DFT results

compound  space group  functional  result
Cs2Pb(OH)6  R-3  DFT-r2SCAN  E_hull 0.0 meV per atom; cohesive energy E_c 3.59 eV/atom; ρ 4.78 g/cm³; ΔH_f (incl. SOC) -1.227 eV/atom
K₂RaMnV₂O₈  P3̄m1  r2SCAN+U  E_hull 0.0 meV per atom; ρ 4.60 g/cm³; ΔH_f (incl. SOC) -2.591 eV/atom
KTlCdCl₄  P2₁/m  r2SCAN+rVV10  E_hull 75 meV per atom; cohesive energy E_c 2.98 eV/atom; ρ 3.95 g/cm³; ΔH_f (incl. SOC) -1.543 eV/atom
Li₄In₃RhO₈  R3̄m  DFT-r2SCAN  E_hull 26 meV per atom; cohesive energy E_c 4.40 eV/atom; ρ 5.97 g/cm³